1. Hf12Ir3Pt [Fm-3]: r²SCAN cell volume V (64 atoms) 1223 Å³
2. Cs2NiPd2Se4 [Fmmm]: GGA-PBE cell volume V 1094 Å³, number of formula units Z 4
3. Zr24N31 [R3]: r²SCAN cell volume V (hexagonal axes, 165 atoms) 1865 Å³
4. Al2PSb [R3m]: GGA-PBEsol cell volume V (hexagonal axes) 295.5 Å³, number of formula units Z 3
5. B2 LaZn: GGA-PBE cell volume V (Z = 1) 53.30 Å³
6. SrPb2Te2Se [Immm]: GGA-PBEsol cell volume V 391.0 Å³, number of formula units Z 2
7. PtTe [P42/mmc]: rev-vdW-DF2 cell volume V (Z = 2) 109.9 Å³
8. TiNi2 [Cmcm]: GGA-PBEsol cell volume V (12 atoms) 143.4 Å³